Sc2AgGa2 (C2/m) / PBEsol / unit cell volume (Z = 4) 373.8 Å³
SrSnV₂O₈ (P-3m1, No. 164) / r²SCAN / unit cell volume (Z = 1) 185.0 Å³
W₅MoAl₂ (P-4m2, No. 115) / r²SCAN / unit cell volume 122.6 Å³ / number of formula units Z 1 / volume per atom 15.32 Å³
TiAgIn (C2/m, No. 12) / r²SCAN / unit cell volume (12 atoms) 225.0 Å³
germanium(II) selenide (Cmcm, No. 63) / r2SCAN+D4 / unit cell volume 212.4 Å³ / number of formula units Z 4
CaPd₂Bi₂ (P2₁/m, No. 11) / r²SCAN / unit cell volume (Z = 2) 248.2 Å³
LiRbNa₂S₂ (P4mm, No. 99) / HSE06 / unit cell volume (6 atoms) 152.2 Å³ / volume per atom 25.37 Å³
YbPd₂Pb (Fm-3m, No. 225) / r2SCAN+rVV10 / unit cell volume (16 atoms) 310.9 Å³ / volume per atom 19.43 Å³
Cs₄H₃Br (Pmmm, No. 47) / r²SCAN / unit cell volume 305.7 Å³ / number of atoms in the cell 8
Mg₂MoInO₆ (R3, No. 146) / PBEsol / unit cell volume (hexagonal axes) 331.7 Å³ / number of atoms in the cell 30
zinc-blende InP (F-43m) / PBE / unit cell volume 213.2 Å³ / number of atoms in the cell 8
Pt5NiSi3 (Amm2) / PET-OMat-S (machine-learned potential) / unit cell volume (Z = 2) 257.3 Å³ / volume per atom 14.30 Å³